Simulation summary

formula & method & remark & total thermal conductivity (100 K) [W/(m K)] & total thermal conductivity (150 K) [W/(m K)] & total thermal conductivity (200 K) [W/(m K)] & total thermal conductivity (250 K) [W/(m K)] & total thermal conductivity (400 K) [W/(m K)] & total thermal conductivity (500 K) [W/(m K)] \\
\hline
glassy Al$_{19}$B$_{31}$Zr$_{50}$ & r2SCAN meta-GGA & a learned potential made the glass; this method failed its lab check & 1.47 & 2.08 & 2.66 & 3.23 & 4.99 & 6.18 \\
glassy Ca$_{24}$La$_{12}$Ti$_{58}$W$_{6}$ & r2SCAN meta-GGA & a learned potential made the glass; the alloy has partly unmixed; this method failed its lab check & 1.54 & 2.19 & 2.82 & 3.44 & 5.30 & 6.55 \\